Simulation summary

Pt3PdSi4 (Pm)
functional: PBEsol
cell volume (Z = 1): 118.5 Å³

RhAuBi4 (P4/mmm)
functional: r2SCAN+rVV10
cell volume (6 atoms): 158.1 Å³

Mg2Hf2GeO8 (C2)
functional: r2SCAN+D3(BJ)-ATM
cell volume (Z = 2): 306.8 Å³
volume per atom: 11.80 Å³

Cd4SSe3 (Pmn21)
functional: PBEsol
cell volume (16 atoms): 435.7 Å³

CoAuP (P4/nmm)
functional: LDA
cell volume: 79.25 Å³
number of atoms in the cell: 6

Mg2Zn4S3Te3 (Cm)
functional: PBEsol
cell volume: 593.7 Å³
number of atoms in the cell: 24

MnSc2VO6 (R3)
functional: r2SCAN
cell volume (hexagonal axes): 330.6 Å³
number of atoms in the cell: 30
volume per atom: 11.02 Å³

cubic perovskite CsYbCl3 (Pm-3m)
functional: r2SCAN
cell volume: 158.3 Å³
number of formula units Z: 1

RbInSe (Cmcm)
functional: PBEsol
cell volume (Z = 4): 395.1 Å³

ZrTiC2 (P-6m2)
functional: PET-OMAD-S (machine-learned potential)
cell volume: 45.04 Å³
number of formula units Z: 1
volume per atom: 11.26 Å³

Cu2Se (P-1)
functional: r2SCAN+rVV10
cell volume: 291.1 Å³
number of atoms in the cell: 18

Y4Zr4Pb3Sb (I4mm)
functional: HSE06
cell volume (Z = 2): 634.9 Å³
volume per atom: 26.45 Å³

HfNbCo2Si2 (Pmc21)
functional: SevenNet-0 (machine-learned potential)
cell volume: 167.7 Å³
number of formula units Z: 2
volume per atom: 13.98 Å³

In2O (P-3m1)
functional: PBEsol
cell volume: 58.37 Å³
number of atoms in the cell: 3

GaAlBN3 (P-3m1)
functional: rVV10
cell volume (Z = 2): 167.0 Å³
volume per atom: 13.92 Å³

SrPdAu (Imma)
functional: r2SCAN
cell volume: 256.6 Å³
number of atoms in the cell: 12
volume per atom: 21.38 Å³